{"formula": "CsZn4P3", "sg": "R-3m", "xc": "PBEsol", "formation enthalpy [eV/atom]": -0.3}
{"formula": "paralaurionite (lead chloride hydroxide)", "xc": "r2SCAN+rVV10", "rms displacement u_rms of H along [100] at T = 298 K [Å]": 0.139, "RMS atomic displacement (H, b axis, 298 K) [Å]": 0.257, "root-mean-square displacement of hydrogen along the c axis at 298 K [Å]": 0.197, "rms displacement u_rms of Cl along [100] at T = 298 K [Å]": 0.128, "RMS atomic displacement (Cl, b axis, 298 K) [Å]": 0.146, "root-mean-square displacement of chlorine along the c axis at 298 K [Å]": 0.149}
{"formula": "rhombohedral Ti2Co3Al intermetallic", "sg": "No. 166", "case": "at the lattice parameters of Sc2Co3Al", "xc": "MS-B86bl", "electronic DOS in a window of about ±0.2 eV centered on the Fermi energy [states/eV per atom]": 0.909}
{"formula": "tetragonal ZnCd3Ta2Pd18 intermetallic", "sg": "No. 107", "xc": "r2SCAN", "atomic volume [Å3/atom]": 15}
{"formula": "monoclinic Li6Nd(BO3)3", "sg": "No. 14", "xc": "r2SCAN", "VB1–VB2 splitting [eV]": 0.01}
{"formula": "Mg2Bi", "sg": "P4/nmm", "xc": "HSE06", "computed electronic band gap [eV]": 0.0}
{"formula": "Na4LiCl5", "sg": "C2/m", "xc": "HSE06", "computed electronic band gap [eV]": 6.7}
{"formula": "CaLaIrAu", "sg": "Amm2", "xc": "PBEsol", "electronic DOS in a window of about ±0.2 eV centered on the Fermi energy [states/eV per atom]": 0.499, "⟨vF⟩ [10⁵ m/s]": 4.568}